First-principles data

## Ba2ZrMnO6 (space group Fm-3m, cubic)
r²SCAN results
remark: not the ground state
conventional cell volume: 526.5 Å³
number of formula units Z: 4

## GaB3As3Sb (space group Pmm2, orthorhombic)
MACE-MPA-0 (machine-learned potential) results
conventional cell volume: 137.2 Å³
number of formula units Z: 1
volume per atom: 17.15 Å³

## Ca6WMoO12 (space group R-3, rhombohedral)
r²SCAN results
conventional cell volume (hexagonal axes): 829.2 Å³
number of formula units Z: 3
volume per atom: 13.82 Å³

## MgRhGa (space group P-62m)
PBEsol results
conventional cell volume: 144.4 Å³
number of formula units Z: 3

## Li4GeSiP4 (space group Amm2, orthorhombic)
SevenNet-l3i5 (machine-learned potential) results
remark: doubtful: it relaxed to a cell whose proportions differ from the given one's by over 8%
conventional cell volume: 353.4 Å³
number of formula units Z: 2

## Hf2ZrGeO8 (space group Pmm2)
MACE-MPA-0 (machine-learned potential) results
conventional cell volume (12 atoms): 134.5 Å³
volume per atom: 11.21 Å³

## Li4Sn3 (space group Immm, orthorhombic)
r²SCAN results
conventional cell volume (Z = 2): 279.4 Å³

## Sn2OS (space group Pmc21, orthorhombic)
optB86b-vdW results
conventional cell volume (Z = 2): 182.1 Å³

## NaAgOs2O6 (space group C2/c, monoclinic)
r²SCAN results
conventional cell volume: 525.2 Å³
number of atoms in the cell: 40

## Hf3FeCo2Pt6 (space group C2/m, monoclinic)
r²SCAN results
conventional cell volume (Z = 2): 365.1 Å³
volume per atom: 15.21 Å³

## MnAl (space group P4/mmm)
PBEsol results
conventional cell volume (2 atoms): 24.73 Å³

## CdHgTe2 (space group R3m, rhombohedral)
PBE+D3(BJ) results
conventional cell volume (hexagonal axes, 12 atoms): 415.9 Å³
volume per atom: 34.66 Å³

## cubic ZnIn2S4
HSE06 results
conventional cell volume (Z = 8): 1206 Å³

## Ag5Sn (space group R32, rhombohedral)
vdW-DF-cx results
conventional cell volume (hexagonal axes, 18 atoms): 326.5 Å³

## Pb2ZrTiO6 (space group P4mm, tetragonal)
PBE+U results
conventional cell volume: 142.3 Å³
number of atoms in the cell: 10

## TiRhGe (space group P-62m, hexagonal)
r²SCAN results
conventional cell volume (Z = 3): 135.6 Å³